Simulation summary

* EuTl2 (P63/mmc): LDA (remark: other calculations of this phase find no net moment) magnetic moment per formula unit 6.99 μB
* defect chalcopyrite ZnIn$_2$Se$_4$: r2SCAN total magnetic moment 0.00 μB/formula unit
* rhombohedral mercury gallium selenide HgGa$_2$Se$_2$ (R$\bar{3}$m, No. 166): vdW-DF3-opt2 total magnetic moment 0.00 μB/formula unit
* monoclinic tin carbide Sn$_4$C (P2$_1$/m, No. 11): r2SCAN magnetic moment 0.1 μB per formula unit
* Mn2Pd9Bi (P4/mmm): r2SCAN net moment per formula unit 9.8 μB
* hexagonal Ti-Pd-Pt-In compound Ti$_3$PdPt$_2$In$_3$ (P$\bar{6}$, No. 174): r2SCAN (remark: another spin order may be lower) total spin moment per formula unit 1.98 μB
* rhombohedral potassium chloride KCl$_3$ (R$\bar{3}$m, No. 166): r2SCAN magnetic moment per formula unit 0.00 μB
* orthorhombic Sc-Fe-Cu compound Sc$_6$Fe$_2$Cu (Immm, No. 71): r2SCAN total spin moment per formula unit 1.29 μB